r²SCAN+rVV10 run on BiGa2La5 (space group I4/mcm, no. 140) finished: net magnetic moment = 0.85 μB/formula unit
DFT (PBEsol) run on Fe7Ni (space group I4/mmm) finished: net magnetic moment = 17.37 μB/formula unit
r2SCAN meta-GGA run on Fe2BP (space group P21, no. 4) finished: net magnetic moment = 0.00 μB/formula unit
r²SCAN+U+rVV10 run on Mn(H2PO4)2·2H2O (space group P21/c) finished: net magnetic moment = 0.00 μB/formula unit
DFT (PBEsol) run on AgCo3 (space group Pmmm, no. 47) (remark: another spin order may be lower) finished: net magnetic moment = 4.98 μB/formula unit
r2SCAN meta-GGA run on Al3VGe (space group R-3m, no. 166) finished: net magnetic moment = 0.00 μB/formula unit
r2SCAN meta-GGA run on MgBC (space group P-6m2, no. 187) finished: net magnetic moment = 0.00 μB/formula unit
rVV10 run on MnCu6La4S10 (space group P-1, no. 2) finished: net magnetic moment = 5.00 μB/formula unit
DFT (PBE) run on Ni2ZnO4 (space group I41/a) finished: net magnetic moment = 2.00 μB/formula unit
r²SCAN+rVV10 run on Pu3ScRb4Se8 (space group R-3m, no. 166) finished: net magnetic moment = 15.00 μB/formula unit
r2SCAN meta-GGA run on AuLa2Ge2 (space group I41/amd, no. 141) finished: net magnetic moment = 0.1 μB/formula unit
r2SCAN meta-GGA run on CoFe3La2Si4 (space group P-4m2, no. 115) finished: net magnetic moment = 0.00 μB/formula unit